First-principles data

MACE-MPA-0 (machine-learned potential) gives AlCu2ScO4 (space group P2/m, No. 10) a unit cell volume of 93.60 Å³ and a number of formula units Z of 1.
DFT-PBEsol gives Ga4Pt3La (space group P4/mmm, No. 123) a unit cell volume (Z = 1) of 148.9 Å³ and a volume per atom of 18.61 Å³.
r2SCAN+U gives RbBiCu2F8 (space group I422) a unit cell volume (24 atoms) of 359.0 Å³.
DFT-PBE gives Al2Ni2FeLu12 (space group I4/mmm, No. 139) a unit cell volume of 814.6 Å³ and a number of atoms in the cell of 34.
r2SCAN+U gives Ni2Li2TeO6 (space group C2, No. 5) a unit cell volume of 226.8 Å³ and a number of atoms in the cell of 22.
DFT-r2SCAN gives AgLi2AsI6 (space group R-3, No. 148) a unit cell volume (hexagonal axes) of 959.7 Å³ and a number of atoms in the cell of 30.
DFT-PBEsol gives ordered PdNiSn0.25Ge0.75 (space group Fmm2, No. 42) a unit cell volume (48 atoms) of 666.5 Å³ and a volume per atom of 13.89 Å³.
MACE-MPA-0 (machine-learned potential) gives HgCd2Se2Te (space group Cm, No. 8) a unit cell volume of 390.0 Å³ and a number of atoms in the cell of 12.